formula & space group & system & method & remark & surface energy [J/m²] \\
\hline
HfCoGa & P-62m & (11-20) surface & DFT (r2SCAN) & - & 2.19 \\
Ti$_{5}$Si & Cmmm & (100)-oriented surface, 7.8 Å film & DFT (r2SCAN) & - & 1.83 \\
Ag$_{2}$ClF$_{2}$ & Fddd & (001)-oriented surface, 9.5 Å film & MS-PBEl & doubtful: it includes the strain energy of another functional's geometry & 0.08 \\
Na2CN2 & C2/m & (010) surface & DFT (r2SCAN) & - & 0.35 \\